Calculated properties

We ran r2SCAN meta-GGA on ScMgZnGa [F-43m] and found that its shear modulus is 46.7 GPa, its Young's modulus is 115 GPa, its Poisson ratio is 0.23, its density is 4.76 g/cm³, its hydrostatic bulk modulus is 72.2 GPa and its universal anisotropy index is 0.70.
We ran r2SCAN+rVV10 on Al₈O₇Cl₈ [P2₁/m, monoclinic] and found that its shear modulus is 35 GPa and its Young's modulus is 85 GPa.
When CaMgPt₂Al [I-4m2, tetragonal] is calculated with r2SCAN meta-GGA, the shear modulus is 29.2 GPa, the Young's modulus is 79.8 GPa, the Poisson ratio is 0.36, the density is 8.22 g/cm³, the hydrostatic bulk modulus is 95.4 GPa and the universal anisotropy index is 0.23.
We ran r2SCAN+rVV10 on C₄H₁₄MgN₂O₁₀P₂ [P2₁, monoclinic] and found that its shear modulus is 17.4 GPa, its Young's modulus is 44.5 GPa, its Poisson ratio is 0.28, its density is 1.99 g/cm³, its hydrostatic bulk modulus is 32.4 GPa and its universal anisotropy index is 0.39.
When MnOF [P4₁2₁2, tetragonal] is calculated with r2SCAN+U, the shear modulus is 67.7 GPa, the Young's modulus is 179 GPa, the Poisson ratio is 0.32, the density is 4.62 g/cm³, the hydrostatic bulk modulus is 168 GPa and the universal anisotropy index is 1.8.
We ran r2SCAN meta-GGA on Ag2AuGe2Si3P6 [Cm] and found that its shear modulus is 45 GPa and its Young's modulus is 116 GPa.
We ran r2SCAN meta-GGA on Zr₃GeO₈ [I-42m, tetragonal] and found that its shear modulus is 64 GPa and its Young's modulus is 175 GPa.
We ran r2SCAN+rVV10 on Ga₂GeTe₂ [P3m1, trigonal] and found that its shear modulus is 20 GPa and its Young's modulus is 48 GPa.